Ti6Nb3Pd in P21/m by DFT-r2SCAN -> volume of the conventional unit cell (20 atoms) 341.2 Å³
rhombohedral F₈Na₃Rb₃Zn in #166 by DFT-r2SCAN -> cell volume V (hexagonal axes) 759.2 Å³, number of formula units Z 3
orthorhombic BiK₈Na₄P₂Sb in #44 by DFT-r2SCAN -> unit cell volume 1099 Å³, number of formula units Z 2
ScGaN2 in P3m1 by PET-OMat-S (machine-learned potential) -> conventional cell volume 52.92 Å³, number of formula units Z 1